DFT results

[r2SCAN+rVV10 with the gap of G₀W₀@r2SCAN, with independent particles] magnesium selenide Mg3Se4 (P-3m1), gap: G0W0, wavelength: 193, period: 100, width: 30, height: 150: film n at 193 nm = 3.11, 193 nm k value of the film = 1.09